DFT results

Rb4InAsCl12 (P4/mmm) was studied in r²SCAN+rVV10, where its per-atom electron population of the occupied Rb(4p) states equals 6.0, its VBM-referenced center of mass of the occupied Rb 4p partial DOS equals -8.79 eV, its per-atom electron population of the occupied In(5s) states equals 0.8, its VBM-referenced center of mass of the occupied In 5s partial DOS equals -5.75 eV, its per-atom electron population of the occupied In(5p) states equals 1.5 and its per-atom electron population of the occupied As(4s) states equals 0.8. Within r²SCAN+rVV10, Sr2AlSbSe5 (Cmc2_1) is found to have a per-atom electron population of the occupied Al(3p) states of 1.7, a per-atom electron population of the occupied Sb(5s) states of 1.9, a VBM-referenced center of mass of the occupied Sb 5s partial DOS of -8.12 eV, a per-atom electron population of the occupied Sb(5p) states of 2.4, a per-atom electron population of the occupied Se(4p) states of 4.9 and a VBM-referenced center of mass of the occupied Se 4p partial DOS of -2.39 eV. Within DFT-r2SCAN, Y2Ir4GaSi3 (P-4m2) is found to have a per-atom electron population of the occupied Ga(4p) states of 2.2, a DOS-weighted average of E − EF over occupied Ga 4p states of -4.08 eV, a per-atom electron population of the occupied Si(3p) states of 2.8 and a DOS-weighted average of E − EF over occupied Si 3p states of -4.33 eV. Within DFT-r2SCAN, Sc3Mg2Cu3 (Immm) is found to have a per-atom electron population of the occupied Sc(3d) states of 2.0, a DOS-weighted average of E − EF over occupied Sc 3d states of -1.78 eV, a per-atom electron population of the occupied Cu(3d) states of 9.7 and a DOS-weighted average of E − EF over occupied Cu 3d states of -3.34 eV. Within DFT-r2SCAN, Ba3SrO4 (Cmmm) is found to have a per-atom electron population of the occupied Ba(5p) states of 5.9, a VBM-referenced center of mass of the occupied Ba 5p partial DOS of -11.04 eV, a per-atom electron population of the occupied O(2p) states of 5.4 and a VBM-referenced center of mass of the occupied O 2p partial DOS of -1.03 eV. La4Cd3Tl (R-3m) was studied in DFT-r2SCAN, where its per-atom electron population of the occupied Tl(6s) states equals 1.4, its DOS-weighted average of E − EF over occupied Tl 6s states equals -6.65 eV, its per-atom electron population of the occupied Tl(6p) states equals 2.3 and its DOS-weighted average of E − EF over occupied Tl 6p states equals -1.29 eV. Ba3YIr2O9 (P-3m1) was studied in DFT-r2SCAN, where its per-atom electron population of the occupied O(2p) states equals 5.0 and its DOS-weighted average of E − EF over occupied O 2p states equals -3.86 eV. La2Pd3PtP4 (P-4m2) was studied in DFT-r2SCAN, where its per-atom electron population of the occupied Pt(5d) states equals 8.9, its DOS-weighted average of E − EF over occupied Pt 5d states equals -3.77 eV, its per-atom electron population of the occupied P(3p) states equals 3.6 and its DOS-weighted average of E − EF over occupied P 3p states equals -4.22 eV.